Simulation summary

With TPSS, we obtain for Sn2PbSi5 in P-42m a ΔHf of 0.27 eV per atom.
Calculations on Co4Cu5 in I4/mmm with mBEEF (remark: doubtful: it includes the strain energy of another functional's geometry) yield a ΔHf of 0.10 eV per atom.
With DFT (PBE), we obtain for NbAu2 in P6/mmm a ΔHf of -0.15 eV per atom.
With DFT (r2SCAN), we obtain for Ca8Al2Si in Immm a ΔHf of -0.19 eV per atom.
With r²SCAN+SOC, we obtain for Ti2NbZn in I4/mmm a ΔHf of -0.09 eV per atom.
Calculations on AgAl2Te3I in Cm with DFT (r2SCAN) yield a ΔHf of -0.56 eV per atom.
Calculations on K3HgNi2F9 in P-3m1 with r²SCAN+U yield a ΔHf of -2.49 eV per atom.
Calculations on CdZr2N in R3m with PET-OMat-S (machine-learned potential) yield a ΔHf of -0.99 eV per atom.